Task: estimate the DFT (PBEsol) result for UCuSb₂ [P4/nmm].
Answer: volume of the unit cell 171.5 Å³ and number of atoms in the cell 8